DFT results

At the DFT-r2SCAN level, C4Ta5Ti (space group C2/m, monoclinic) shows a density of states at the Fermi energy including spin-orbit interaction of 0.30 per eV per atom and a cohesive energy with SOC of 7.98 eV/atom.

According to DFT-r2SCAN, Co6VW (space group P-6m2, hexagonal) has a density of states at the Fermi energy including spin-orbit interaction of 0.28 per eV per atom and a cohesive energy with SOC of 4.97 eV/atom.

According to DFT-r2SCAN, MnPt2 (space group Cmcm) has a density of states at the Fermi energy including spin-orbit interaction of 0.61 per eV per atom and a cohesive energy with SOC of 5.05 eV/atom.

At the DFT-r2SCAN level, Ag4La5Pt (space group P4/mmm, tetragonal) shows a density of states at the Fermi energy including spin-orbit interaction of 0.83 per eV per atom.

At the DFT-r2SCAN level, CaPt4Sb2 (space group P4_2/mnm, tetragonal) shows a density of states at the Fermi energy including spin-orbit interaction of 0.43 per eV per atom.

At the DFT-r2SCAN level, Pt4Zn3Zr2 (space group C2/m, monoclinic) shows a density of states at the Fermi energy including spin-orbit interaction of 0.31 per eV per atom and a cohesive energy with SOC of 4.84 eV/atom.

At the DFT-r2SCAN level, Li3Pa2Se6U (space group C2/m, monoclinic) shows a density of states at the Fermi energy including spin-orbit interaction of 0.44 per eV per atom.

According to DFT-r2SCAN, Cr3W (space group P4/mmm, tetragonal) has a density of states at the Fermi energy including spin-orbit interaction of 0.20 per eV per atom and a cohesive energy with SOC of 4.38 eV/atom.

According to DFT-r2SCAN, BiZr3 (space group P4/mmm, tetragonal) has a density of states at the Fermi energy including spin-orbit interaction of 0.97 per eV per atom.

At the DFT-r2SCAN level, Sc4TiAu5 (space group P4/mmm) shows a density of states at the Fermi energy including spin-orbit interaction of 0.64 per eV per atom.

According to DFT-r2SCAN, Ca2Ag2Au15 (space group R-3m) has a density of states at the Fermi energy including spin-orbit interaction of 0.25 per eV per atom.

According to DFT-r2SCAN, Rh5SbZr2 (space group Pbam, orthorhombic) has a density of states at the Fermi energy including spin-orbit interaction of 0.05 per eV per atom.

According to DFT-r2SCAN, Ga3PtSc2 (space group Fmmm, orthorhombic) has a density of states at the Fermi energy including spin-orbit interaction of 0.45 per eV per atom.

At the DFT-r2SCAN level, Am2K3O6Sr (space group C2/m, monoclinic) shows a density of states at the Fermi energy including spin-orbit interaction of 0.11 per eV per atom.

At the DFT-r2SCAN level, CoSSn (space group Pmn2_1, orthorhombic) shows a density of states at the Fermi energy including spin-orbit interaction of 0.41 per eV per atom.

At the DFT-r2SCAN level, Nb8W (space group I4/mmm, tetragonal) shows a density of states at the Fermi energy including spin-orbit interaction of 1.25 per eV per atom and a cohesive energy with SOC of 6.49 eV/atom.

According to DFT-r2SCAN, NiPt5Zn6 (space group P2/m, monoclinic) has a density of states at the Fermi energy including spin-orbit interaction of 0.23 per eV per atom and a cohesive energy with SOC of 3.80 eV/atom.

At the DFT-r2SCAN level, Hf4AlSi (space group I422) shows a density of states at the Fermi energy including spin-orbit interaction of 0.62 per eV per atom and a cohesive energy with SOC of 5.95 eV/atom.

According to DFT-r2SCAN, Hf2PdRu (space group Fm-3m, cubic) has a density of states at the Fermi energy including spin-orbit interaction of 0.73 per eV per atom.

At the DFT-r2SCAN level, Mn2Cu4InSn (space group R-3m) shows a density of states at the Fermi energy including spin-orbit interaction of 0.25 per eV per atom.

According to DFT-r2SCAN, LiNiS3U (space group P2_1/m, monoclinic) has a density of states at the Fermi energy including spin-orbit interaction of 0.33 per eV per atom.

According to DFT-r2SCAN, CrVW (space group Cmcm, orthorhombic) has a density of states at the Fermi energy including spin-orbit interaction of 0.44 per eV per atom and a cohesive energy with SOC of 5.21 eV/atom.

At the DFT-r2SCAN level, Au4Mg3Zr (space group P4/mmm, tetragonal) shows a density of states at the Fermi energy including spin-orbit interaction of 0.39 per eV per atom.

At the r2SCAN+rVV10 level, S3Sb10 (space group R-3m, rhombohedral) shows a density of states at the Fermi energy including spin-orbit interaction of 0.09 per eV per atom.

According to DFT-r2SCAN, BiRhSe (space group P2_1/c, monoclinic) has a density of states at the Fermi energy including spin-orbit interaction of 0.17 per eV per atom.

According to DFT-r2SCAN, Au2PtZn2 (space group Cmmm, orthorhombic) has a density of states at the Fermi energy including spin-orbit interaction of 0.22 per eV per atom.

According to DFT-r2SCAN, Ga2PdPtZr2 (space group P-6m2, hexagonal) has a density of states at the Fermi energy including spin-orbit interaction of 0.40 per eV per atom.

At the r2SCAN+U+rVV10 level, CuI4Ni (space group C2, monoclinic) shows a density of states at the Fermi energy including spin-orbit interaction of 0.77 per eV per atom.

At the DFT-r2SCAN level, AuMg6Pt2 (space group P-3m1, trigonal) shows a density of states at the Fermi energy including spin-orbit interaction of 0.32 per eV per atom.

At the r2SCAN+rVV10 level, Bi3Se2TeY6 (space group C2/m, monoclinic) shows a density of states at the Fermi energy including spin-orbit interaction of 0.43 per eV per atom.

At the DFT-r2SCAN level, Cu6Sn5 (space group C2/c) shows a density of states at the Fermi energy including spin-orbit interaction of 0.31 per eV per atom.

According to DFT-r2SCAN, NbPd2Pt (space group Pmmn, orthorhombic) has a density of states at the Fermi energy including spin-orbit interaction of 0.55 per eV per atom.